formula  symmetry  system  theory  remark  result
SrCu5Au7 intermetallic  Imm2, no. 44  -  HSE06  -  calculated bandgap energy 0.00 eV
Sc10FeRu intermetallic  P-1, no. 2  -  r2SCAN+rVV10  -  average DOS within approximately ±0.4 eV of the Fermi level 1.059 states/eV per atom; mixing energy relative to Sc5Fe and Sc5Ru in the C2/m structure 2.243 meV per atom
AmMoN3  C2/c  -  r2SCAN  -  ⟨V_Bader⟩(Am) 18.2 Å^3; ⟨V_Bader⟩(Mo) 11.9 Å^3; ⟨V_Bader⟩(N) 15.3 Å^3
TiAuZn  P-62m  -  r2SCAN  -  R(450 nm) 53 %; R(550 nm) 59 %; R(633 nm) 60 %; R(650 nm) 60 %
KBiS2  R-3m  Bi on S's site, in the growth that favours it most  r2SCAN+rVV10 with HSE06 band edges  further charges may be stable  defect formation energy with EF halfway between the VBM and CBM 1.98 eV
UNi4Al intermetallic  F-43m, no. 216  -  rVV10  -  heat of formation -0.37 eV/atom
orthorhombic YGe(001) grown on fcc Cu(111), coincidence cell 2  -  -  r2SCAN+rVV10  -  interface separation energy 2.21 J/m2; minimum distance across the interface d_min 2.40 angstrom; contact potential difference Φ(YGe) − Φ(Cu) -1.62 eV
Fe2CrVO6 (iron chromium vanadium oxide)  R3, no. 146  start: HSE06  G0W0@HSE06  -  QP energy gap Eg from HSE06-based G0W0 2.17 eV; minimum direct quasiparticle gap within a single spin channel (G_0W_0, HSE06 starting point) 2.23 eV; spin splitting of the conduction band edge (HSE06+G0W0) 1.83 eV; VBM spin splitting (G0W0, HSE06 starting point) 1.80 eV